DFT results

compound & symmetry & functional & computed energy gap [eV] \\
\hline
InLi₃H₆ & P2₁/c & r2SCAN & 3.2 \\